DFT results

[optPBE-vdW] tetragonal CoAl2 (space group I4/mmm): incompressibility = 138 GPa
[r2SCAN+U+rVV10] AlMoF6 (space group R32): incompressibility = 48 GPa
[PET-MAD-S 1.6 (machine-learned potential)] orthorhombic Ti2MoSi (space group Ama2): incompressibility = 157 GPa
[r2SCAN+rVV10] BaMnSe3 (space group C2/c): incompressibility = 44 GPa
[PBEsol] HfTiZnIn (space group P4mm): incompressibility = 113 GPa
[r2SCAN] Cu2ZrSn2S5 (space group C2/m): incompressibility = 42 GPa
[r2SCAN] Y3TaB7 (space group Cmcm): incompressibility = 169 GPa
[r2SCAN] tetragonal Rh3SnB (space group P4/mbm): incompressibility = 217 GPa